{"formula": "CoGa₃Mn₂", "sg": "P4/mmm, no. 123", "xc": "r²SCAN", "volume [Å³ per atom]": 13.3}
{"formula": "Al₃Bi₂P", "sg": "P3m1, no. 156", "xc": "r²SCAN", "volume [Å³ per atom]": 27.9}
{"formula": "AsAu₄In₂Sb", "sg": "I4/mmm, no. 139", "xc": "r²SCAN", "volume [Å³ per atom]": 22.1}
{"formula": "AsCuIn₂Se₂", "sg": "I4̄m2, no. 119", "xc": "PBEsol", "volume [Å³ per atom]": 25.4}
{"formula": "LiPbGaF6", "sg": "P312", "xc": "r²SCAN", "volume [Å³ per atom]": 13.5}
{"formula": "BaLaMg₁₇", "sg": "R3m, no. 160", "xc": "r²SCAN", "volume [Å³ per atom]": 25.6}
{"formula": "CrMnO₆Y₂", "sg": "P2₁/c, no. 14", "xc": "r²SCAN+U", "volume [Å³ per atom]": 11.1}
{"formula": "GaAl5N6", "sg": "P3m1", "xc": "r²SCAN", "volume [Å³ per atom]": 10.6}
{"formula": "AlMgPdZr", "sg": "F4̄3m, no. 216", "xc": "r²SCAN", "volume [Å³ per atom]": 17.9}
{"formula": "Ba2Au3In4Ga", "sg": "P-4m2", "xc": "r²SCAN", "volume [Å³ per atom]": 26.4}
{"formula": "Ta2As2P", "sg": "Cm", "xc": "PBEsol", "volume [Å³ per atom]": 17.8}
{"formula": "GeMg₂P₄Sn", "sg": "I4̄, no. 82", "xc": "r²SCAN", "volume [Å³ per atom]": 23.5}